Computed values

1. Ce2AgAuSn2 (space group P3m1): DFT-r2SCAN (remark: another spin order may be lower) magnetic moment per formula unit 2.06 μB
2. NaTlS2 (space group Pna2_1): r2SCAN+rVV10 net magnetic moment 0.00 μB/formula unit
3. FePb2Sb (space group P4/nmm): r2SCAN+rVV10 (remark: the magnetic order is undecided) total spin moment 2.79 μB/formula unit
4. RbMn2SbO (space group I4mm): DFT-r2SCAN magnetic moment 0.00 μB per formula unit
5. Zr2CN (space group I4_1/amd): DFT-r2SCAN net magnetic moment 0.00 μB/formula unit
6. Cs4Mn2PdF12 (space group I4_1/amd): r2SCAN+U total magnetic moment per formula unit 0.00 μB
7. RbBiF4 (space group I4_1/amd): DFT-r2SCAN total magnetization per formula unit 0.00 μB
8. PtPdNi2 (space group I4/mmm): WC magnetic moment 2.16 μB per formula unit
9. BiIn2FeO6 (space group R3): PBEsol+U (remark: not the ground state) total spin moment 5.0 μB/formula unit
10. CeThAsTe2 (space group Cmcm): DFT-r2SCAN (remark: the magnetic order is undecided) total spin moment 0.00 μB/formula unit
11. CoNiCu3 (space group Imm2): DFT-r2SCAN (remark: another spin order may be lower) total magnetic moment per formula unit 2.17 μB
12. AuTaO4 (space group Cmmm): DFT-r2SCAN net moment 0.00 μB/formula unit
13. Tl2HfO3 (space group Cmcm): r2SCAN+rVV10 total spin moment per formula unit 0.00 μB
14. PON (space group I4_1/a): DFT-r2SCAN net magnetic moment 0.00 μB/formula unit
15. TmRh2P2 (space group I4/mmm): DFT-r2SCAN (remark: 4f moments left out) total magnetization per formula unit 0.00 μB
16. L12 Ni3Al: DFT-PBE magnetic moment 0.46 μB per formula unit
17. Sr2CoZnN (space group P4/mmm): DFT-r2SCAN magnetic moment 0.00 μB/formula unit
18. Ti2Mn3Si (space group P6_3/mmc): DFT-PBEsol total magnetic moment per formula unit 0.00 μB
19. Ag2CrI6O18 (space group R-3): DFT-r2SCAN (remark: another spin order may be lower) magnetic moment per formula unit 2.00 μB
20. Ni(NH3)2Cl2 (space group C2/m): r2SCAN+U+rVV10 total magnetic moment per formula unit 0.00 μB
21. CaEr2S3 (space group P-3m1): DFT-r2SCAN (remark: another spin order may be lower) net magnetic moment 4.79 μB per formula unit
22. Ba2Bi2O5 (space group P21/c): DFT-HSE06 net moment per formula unit 0.00 μB
23. NiIr3Zn4 (space group Im-3m): DFT-r2SCAN magnetic moment per formula unit 0.67 μB
24. NaAsSeS (space group Pm): rev-vdW-DF2 total spin moment per formula unit 0.00 μB